Computed values

* CsMnBr3 (R-3m): r²SCAN+U+rVV10 magnetization M 0.00 μ_B/atom
* AlRuNiTi (F-43m, #216): r2SCAN magnetization M 0.20 μ_B/atom
* CuPd<sub>2</sub>Fe (I4/mmm, #139), ↑↓↑↓ spin order: PBEsol magnetization M 0.00 μ_B/atom
* ZrAg<sub>2</sub>TeO<sub>6</sub> (R-3, #148): r2SCAN magnetization M 0.00 μ_B/atom
* sodium vanadium trioxide (NaVO<sub>3</sub>) (R3c, #161): r²SCAN+rVV10 magnetization M 0.00 μ_B/atom
* Th2S3 (Pnma): r2SCAN magnetization M 0.06 μ_B/atom
* Ga<sub>2</sub>V<sub>2</sub>Nb (P4/mbm, #127): r2SCAN magnetization M 0.00 μ_B/atom
* Ag<sub>3</sub>Cr(NH<sub>3</sub>)<sub>6</sub>(CN)<sub>6</sub>·2H<sub>2</sub>O (P-1, #2): r²SCAN+rVV10 magnetization M 0.07 μ_B/atom
* NbCrGe (P-62m): r2SCAN magnetization M 0.79 μ_B/atom
* Sc4O4S3 (Amm2): r²SCAN+rVV10 magnetization M 0.00 μ_B/atom
* Fe<sub>4</sub>SrO<sub>7</sub> (P6<sub>3</sub>/m, #176): r²SCAN+U magnetization M 0.00 μ_B/atom
* URu2Si2 (I4/mmm): PBE (remark: in its own antiferromagnetic order) magnetization M 0.00 μ_B/atom